{"compound": "orthorhombic Pd2Pt5Al", "space_group": "Pbam", "method": "r²SCAN", "interband ε2 (3 eV)": 12, "interband ε2 (5 eV)": 5.0}
{"compound": "monoclinic LiLaO2", "space_group": "P2_1/c", "system": "at 300 kelvin", "method": "r²SCAN", "frequency below which heat is carried in 100 nm grains (50%) [cm-1]": 64, "frequency below which heat is carried in 100 nm grains (90%) [cm-1]": 312}
{"compound": "Ca8Te3SeF8", "space_group": "C2/m", "method": "SevenNet-0 (machine-learned potential)", "volume [Å³/atom]": 20}
{"compound": "monoclinic CrBiO4", "space_group": "C2/c", "method": "HSE", "remark": "doubtful: it relaxed to a cell whose proportions differ from the given one's by over 8%", "net moment [μB/atom]": 0.2}
{"compound": "monoclinic Y6Bi3As2Te", "space_group": "C2/m", "method": "r2SCAN+rVV10", "bulk modulus [GPa]": 69}
{"compound": "hexagonal HfMnGe", "space_group": "P-62m", "system": "(0001) slab, top layer Mn3Ge2, then Hf3Ge", "method": "r²SCAN", "work function [eV]": 4.3}
{"compound": "rhombohedral In3Se4", "space_group": "R-3m", "method": "r2SCAN+rVV10", "interband ε2 (0.5 eV)": 0.00, "interband ε2 (0.75 eV)": 0.14, "interband ε2 (1 eV)": 3.7, "interband ε2 (1.25 eV)": 16, "interband ε2 (1.5 eV)": 6.0, "interband ε2 (2 eV)": 2.5}
{"compound": "S impurity on a mixed (Ge,Si) site at the interface between CoSi2(001) and Si0.5Ge0.5(001)", "system": "1.62×10¹⁴/cm²", "method": "HSE", "remark": "another sort of site lies lower; a nearly equal site gives another shift; a lone dopant may differ; an idealized interface; the same calculation in r2SCAN failed its lab check", "shift of the electron barrier (doped less clean) [eV]": 0.15}
{"compound": "In0.0625Al0.4375Ga0.5N/InxGa1−xN (x = 0.0625) heterojunction, (0001) orientation, at the in-plane lattice constant of GaN", "method": "HSE06 + SOC", "electron barrier from the first layer into the second [eV]": -0.490, "theoretical first layer's gap [eV]": 3.83, "theoretical second layer's gap [eV]": 2.96}
{"compound": "monoclinic Sr2InN", "space_group": "P2_1/m", "method": "r2SCAN+rVV10", "nearest neighbours (Sr–N) [Å]": 2.54, "nearest neighbours (In–In) [Å]": 3.05}
{"compound": "tetragonal EuZnCl4", "space_group": "I4_1/a", "method": "r2SCAN+rVV10", "net moment [μB/atom]": 1.2}
{"compound": "hexagonal NaSrAs", "space_group": "P-62m", "method": "r2SCAN+rVV10 and r2SCAN", "largest longitudinal e [C/m²]": 0.10, "largest longitudinal d [pC/N]": 1.8, "largest shear d [pC/N]": 3.6, "size of hydrostatic d [pC/N]": 0.0, "largest longitudinal g [mV m/N]": 13.4, "largest thickness coupling k2 [%]": 0.1}